Computed values

Q: What does PBEsol give for AsKMg (P4/nmm)?
A: The V/N is 26.4 Å³/atom.

Task: estimate the r²SCAN+rVV10 result for AsNOTh₂ (P3m1).
Answer: V/N 19.8 Å³/atom